Simulation summary

When BaBi2SnS6 (R3) is calculated with r2SCAN and r2SCAN+rVV10 (remark: signs depend on the cell's orientation), the lattice-mediated part of the Pockels coefficient r33 is 9.14 pm/V, the lattice-mediated part of the Pockels coefficient r41 is -5.02 pm/V, the lattice-mediated part of the Pockels coefficient r11 is -4.57 pm/V, the lattice-mediated part of the Pockels coefficient r51 is 1.63 pm/V, the lattice-mediated part of the Pockels coefficient r13 is 0.25 pm/V and the lattice-mediated part of the Pockels coefficient r22 is -1.82 pm/V.
When MgZn2WN4 (I-42m) is calculated with r2SCAN meta-GGA (remark: signs depend on the cell's orientation), the lattice-mediated part of the Pockels coefficient r63 is 0.53 pm/V and the lattice-mediated part of the Pockels coefficient r41 is 0.29 pm/V.
We ran r2SCAN meta-GGA on YInWO6 (P42nm) (remark: signs depend on the cell's orientation) and found that its lattice-mediated part of the Pockels coefficient r33 is 4.71 pm/V, its lattice-mediated part of the Pockels coefficient r51 is 0.48 pm/V and its lattice-mediated part of the Pockels coefficient r13 is 0.35 pm/V.
When CdZnSi2As4 (I-4) is calculated with r2SCAN meta-GGA (remark: signs depend on the cell's orientation), the lattice-mediated part of the Pockels coefficient r63 is 0.30 pm/V, the lattice-mediated part of the Pockels coefficient r41 is 0.46 pm/V, the lattice-mediated part of the Pockels coefficient r51 is 0.02 pm/V and the lattice-mediated part of the Pockels coefficient r13 is 0.01 pm/V.